crystal; space group; theory; spectral weight of the quasiparticle peak at the VBM; quasiparticle renormalization factor Z at the CBM
hexagonal AgBaSb; P6₃/mmc, #194; GW (G0W0@HSE06); 0.78; 0.78
AgCuHgSiSe4; I-4; GW (G0W0@HSE06); 0.75; 0.79
orthorhombic RhAsS; Pca2₁, #29; GW (G0W0@r²SCAN); 0.78; 0.76
defect pyrochlore AgSbO₃; -; GW (G0W0@r²SCAN); 0.76; 0.83